Simulation summary

PBEsol+DMFT at 600 K with a fixed double counting run on Co3FeSe8 (P2/m), double counting: fixed, kelvin: 600 finished: magnetic ions' share of the states at the poorer edge of the gap by DMFT, taken as 0 if there is no gap or a wide band sets it = 0.0 %, electronic heat capacity coefficient by DMFT = 54 mJ/(mol K²)
PBEsol+DMFT at 600 K run on tetragonal rutile VO2, double counting: following, kelvin: 600 finished: magnetic ions' share of the states at the poorer edge of the gap by DMFT, taken as 0 if there is no gap or a wide band sets it = 0.0 %, electronic heat capacity coefficient by DMFT = 21.6 mJ/(mol K²)
PBEsol+DMFT at 600 K run on SrLa2Ti2O7 (#139), double counting: following, kelvin: 600 finished: magnetic ions' share of the states at the poorer edge of the gap by DMFT, taken as 0 if there is no gap or a wide band sets it = 0.0 %, electronic heat capacity coefficient by DMFT = 22 mJ/(mol K²)
PBEsol+DMFT at 600 K with a fixed double counting run on Rb2Ni5Se5 (#87), double counting: fixed, kelvin: 600 finished: magnetic ions' share of the states at the poorer edge of the gap by DMFT, taken as 0 if there is no gap or a wide band sets it = 0.0 %, electronic heat capacity coefficient by DMFT = 72 mJ/(mol K²)
PBEsol+DMFT at 600 K with a fixed double counting run on NaCo4S5 (#166), double counting: fixed, kelvin: 600 finished: magnetic ions' share of the states at the poorer edge of the gap by DMFT, taken as 0 if there is no gap or a wide band sets it = 0.0 %, electronic heat capacity coefficient by DMFT = 59 mJ/(mol K²)